Calculated properties

Within r2SCAN+rVV10, thallium actinium plutonium selenide (Tl3Ac2PuSe6) in No. 12 is found to have a unit-cell volume (Z = 2) of 780.0 Å³. Within DFT-PBE, titanium ruthenium oxide (TiRu3O8) in No. 71 is found to have a unit-cell volume (Z = 2) of 257.7 Å³. Within PET-OMat-S (machine-learned potential), HfZrN2 in C2/m is found to have a unit-cell volume of 285.7 Å³ and a number of formula units Z of 6. Within DFT-PBE, ZnNiBi2 in P-3m1 is found to have a unit-cell volume of 89.57 Å³ and a number of atoms in the cell of 4. Within DFT-HSE06, magnesium mercury fluoride (Mg2HgF6) in No. 162 is found to have a unit-cell volume (9 atoms) of 115.7 Å³. hcp elemental lithium in No. 194 was studied in DFT-r2SCAN, where its unit-cell volume equals 42.24 Å³ and its number of atoms in the cell equals 2. ordered W0.5Mo0.5Se2 in No. 187 was studied in rev-vdW-DF2, where its unit-cell volume (6 atoms) equals 123.5 Å³ and its volume per atom equals 20.59 Å³. Within DFT (LDA), ordered Mg0.375Cd0.625S in No. 6 is found to have a unit-cell volume (16 atoms) of 371.8 Å³. Within DFT-PBEsol, PdTeSe in No. 156 is found to have a unit-cell volume of 64.13 Å³ and a number of atoms in the cell of 3. thallium lanthanum copper oxide (TlLaCu6O8) in No. 225 was studied in r2SCAN+U, where its unit-cell volume (Z = 4) equals 844.8 Å³. Within PBEsol0, RbNiAsF6 in No. 143 is found to have a unit-cell volume (9 atoms) of 150.9 Å³. Within DFT-PBEsol, indium gallium aluminum antimonide (In3GaAlSb5) in No. 44 is found to have a unit-cell volume of 644.5 Å³ and a number of atoms in the cell of 20. Within SevenNet-l3i5 (machine-learned potential), the W-Mo compound WMo in No. 65 is found to have a unit-cell volume of 64.34 Å³ and a number of formula units Z of 2. Within DFT-HSE06, the Ta-W-V compound Ta4WV in No. 123 is found to have a unit-cell volume (Z = 1) of 101.4 Å³ and a volume per atom of 16.91 Å³. Within DFT-PBEsol, PdPt2 in P-3m1 is found to have a unit-cell volume (3 atoms) of 44.47 Å³. Within optB88-vdW, SiSe2 (silicon(IV) selenide) in No. 72 is found to have a unit-cell volume (Z = 4) of 339.1 Å³.